Calculated properties

SG4 predicts that Ru4AgGa5 (space group P4/mmm) has an enthalpy of formation of -0.27 eV atom⁻¹.
r²SCAN and HSE06 gives AgNb2O6 (space group P21/c) a vibrational frequency with the highest IR intensity of 520 cm⁻¹, an I$_{IR}$ of the strongest band of 2274 km/mol, a total infrared intensity of 17813 km/mol and a largest ω$_{LO}$ among the polar modes of 903 cm⁻¹.
r2SCAN meta-GGA gives Ce$_{2}$UOs$_{3}$ (space group R$\bar{3}$m) a R at λ = 450 nm of 59 %, a R at λ = 550 nm of 57 %, a R at λ = 633 nm of 55 % and a R at λ = 650 nm of 55 %.
r²SCAN+rVV10 gives Ba6IrS2I3 (space group C2/m) an electric field gradient (EFG) V$_{zz}$ at sulfur nuclei of 0.85 ×10²¹ V/m², a (V$_{xx}$ − V$_{yy}$)/V$_{zz}$ at the S site of 0.42, a size of the S NMR quadrupolar coupling C$_{Q}$ of 1.43 MHz and a frequency of the uppermost S NQR line of 0.735 MHz.
HISS gives Hf$_{2}$ZnIn (space group P4/mmm) a mean atomic volume of 19.7 Å^3/atom.
HSE06 hybrid DFT gives silicon-site iridium in a-O$_{0.6667}$Si$_{0.3333}$ (averaged over sites) (remark: this method missed its lab check; a learned potential made the glass; HSE06 spreads holes too much in silica) a vertical trap level above the valence band edge for q = -1 → 0 of 3.25 eV, an E$_{c}$ − E$_{vert}$(-1→0) of 4.24 eV, a vertical trap level above the valence band edge for q = -2 → -1 of 4.71 eV and an E$_{c}$ − E$_{vert}$(-2→-1) of 2.78 eV.
r²SCAN+rVV10 predicts that SrIn$_{2}$Se$_{4}$ (space group Cccm) (for T = 300 K) has a frequency ω at which the normalized cumulative κ$_{L}$ of 100 nm grains reaches 50% of 41 cm⁻¹ and a frequency ω at which the normalized cumulative κ$_{L}$ of 100 nm grains reaches 90% of 102 cm⁻¹.
HSE06 with spin–orbit coupling gives electrons in Bi3In3S8 (space group R-3m) a thermoelectric power at 300 K and a carrier density of 1e+18 cm⁻³ of -4 μV/K, a thermoelectric power at 300 K and a carrier density of 1e+19 cm⁻³ of -4 μV/K, a thermoelectric power at 300 K and a carrier density of 1e+20 cm⁻³ of -4 μV/K and a thermoelectric power at 300 K and a carrier density of 1e+21 cm⁻³ of -2 μV/K.
DFT (PBEsol) gives MnPt2Sb (space group I4/mmm) (remark: without LO-TO splitting) a maximum zone-center phonon frequency (no LO-TO splitting) of 184 cm⁻¹.
r2SCAN meta-GGA predicts that Mg$_{5}$Al$_{7}$O$_{16}$ (space group P2/m) has a root-mean-square displacement of magnesium atoms along a at 298 K of 0.066 Å, a b-axis RMS displacement of Mg at 298 K of 0.069 Å, a √⟨u_c²⟩ of Mg at 298 K of 0.067 Å, a root-mean-square displacement of aluminum atoms along a at 298 K of 0.061 Å, a b-axis RMS displacement of Al at 298 K of 0.063 Å and a √⟨u_c²⟩ of Al at 298 K of 0.061 Å.
r2SCAN meta-GGA predicts that a random alloy of Gd0.125Y0.875AlO3 (space group Pnma) has a mean abs. μ$_{spin}$ in Gd spheres of 6.85 Bohr magnetons.
HSE06 hybrid DFT gives Cd$_{2}$SnGeAs$_{4}$(100) surface (space group I$\bar{4}$) (15.1 Å thick) a surface electron affinity of 3.84 eV.
r2SCAN meta-GGA gives WCrFe (space group Imma) an elastic constant C$_{11}$ of 418 GPa, an elastic constant C$_{12}$ of 132 GPa, an elastic constant C$_{13}$ of 171 GPa, an elastic constant C$_{22}$ of 402 GPa, an elastic constant C$_{23}$ of 161 GPa and an elastic constant C$_{33}$ of 331 GPa.
HSE06 hybrid DFT predicts that aluminum-site calcium neighboring a copper interstitial in sapphire (alumina) (remark: the host may rearrange around Ca_Al–Cu_i(-2); the host may rearrange around Cu_i(-1)) has a binding energy E$_{b}$ ((Ca$_\text{Al}$-Cu$_\text{i}$) (q = -2) from Ca$_\text{Al}$ (q = -1) + Cu$_\text{i}$ (q = -1), > 0 is attractive) of 0.36 eV.
r2SCAN meta-GGA gives TiCoSn(11$\bar{2}$0) surface (space group P6$_{3}$/mmc) (8.8 Å thick) a vacuum work function of 4.63 eV.
HSE06 hybrid DFT predicts that Cs$_{2}$SrPb$_{2}$Se$_{2}$S$_{2}$ (space group C2/m) has a theoretical band-gap energy of 2.06 eV.
r²SCAN+rVV10 shifted to the HSE06 gap gives Cs$_{3}$K$_{3}$CdCl$_{8}$ (space group R$\bar{3}$m) a RI at 589 nm (polarization ⊥ c) of 1.59 and a c-axis refractive index at 589 nm of 1.60.
r2SCAN meta-GGA gives Ca5AuGa2 (space group I4/mcm) a theoretical band-gap energy of 0.00 eV.
r2SCAN meta-GGA predicts that amorphous Ta62B26N6Nb6 (remark: a learned potential made the glass; this method failed its lab check) has a combined electronic and vibrational thermal conductivity at 600 K of 8.34 W/m·K.
r2SCAN meta-GGA gives FeCoAl$_{12}$ (space group Amm2) an rms vibrational amplitude of iron along a single axis at T = 0 K of 0.039 Å, an rms vibrational amplitude of cobalt along a single axis at T = 0 K of 0.040 Å and an rms vibrational amplitude of aluminum along a single axis at T = 0 K of 0.055 Å.
r2SCAN meta-GGA predicts that Sc$_{2}$RuGa$_{3}$ (space group R$\bar{3}$m) has a volume-normalised absorption cross-section of a small spherical particle in water over 400–700 nm of 17 μm²/μm³ and a volume-normalised absorption cross-section of a small spherical particle in water over 700–1350 nm of 6.1 μm²/μm³.
DFT (PBEsol) predicts that Sc2In2P3F3 (space group C2) has a theoretical band-gap energy of 0.36 eV.
r2SCAN meta-GGA gives Rh4Zn3Sn (space group P4/mmm) an unscreened Drude ħω_p of 5.59 eV, a minimum Drude plasma frequency over polarization directions of 5.53 eV, a lowest plasmon excitation energy of 18.37 eV, a total solar absorptance of an opaque surface of 43 %, a T$_{lum}$ (film thickness 10 nm) of 25 % and a width of the hyperbolic frequency range of 0.00 eV.
HSEsol predicts that Pd$_{7}$Sb (space group Fm$\bar{3}$m) has a theoretical band-gap energy of 0.00 eV.